Calculated properties

When Y3PdAg2 (space group P4/mmm) is calculated with MACE-MPA-0 (machine-learned potential), the unit cell volume (6 atoms) is 141.2 Å³.
We ran r²SCAN on IrGe (space group P6_3/mmc) and found that its unit cell volume is 64.66 Å³, its number of formula units Z is 2 and its volume per atom is 16.16 Å³.
We ran PBEsol on ordered Zr0.125Ti0.875Si (space group Amm2) and found that its cell volume V is 471.1 Å³ and its number of atoms in the cell is 32.
We ran HSE06 on Ni6In5Sn (space group R32) and found that its cell volume V (hexagonal axes) is 621.8 Å³ and its number of atoms in the cell is 36.
When AgGa3As2Te2 (space group P-4m2) is calculated with r²SCAN (remark: doubtful: two programs disagree under PBEsol), the volume of the unit cell (Z = 1) is 212.1 Å³.
We ran LDA on CuIn2Bi2 (space group I4mm) and found that its cell volume V is 239.1 Å³ and its number of formula units Z is 2.
We ran LDA+SOC on SrCaSb (space group I4/mmm) and found that its conventional cell volume (12 atoms) is 382.3 Å³.
When BaCd2P2 (space group I4_1/amd) is calculated with PBE, the unit-cell volume (20 atoms) is 615.4 Å³.
We ran MACE-MPA-0 (machine-learned potential) on HfMoSe4 (space group Cmmm) and found that its unit cell volume is 290.7 Å³ and its number of formula units Z is 2.
We ran r²SCAN on Hf3Co8Ga (space group R3m) and found that its cell volume V (hexagonal axes, Z = 3) is 476.6 Å³.
When K2PdTeSe (space group Imm2) is calculated with vdW-DF3-opt2, the conventional cell volume is 291.7 Å³ and the number of atoms in the cell is 10.
When LaZn3As3 (space group Pnma) is calculated with r²SCAN, the unit cell volume is 596.4 Å³, the number of formula units Z is 4 and the volume per atom is 21.30 Å³.
We ran r²SCAN on Cs3BAs2 (space group C2/c) and found that its unit cell volume (Z = 4) is 953.7 Å³.
We ran PBE on KNa2SbS4 (space group I-42m) and found that its volume of the unit cell is 417.4 Å³ and its number of atoms in the cell is 16.
When In (space group I4/mmm) is calculated with PBE+D3(BJ), the conventional cell volume is 53.19 Å³ and the number of atoms in the cell is 2.
We ran PET-MAD-S 1.6 (machine-learned potential) on GeSi3 (space group R-3) and found that its unit cell volume (hexagonal axes) is 455.0 Å³ and its number of formula units Z is 6.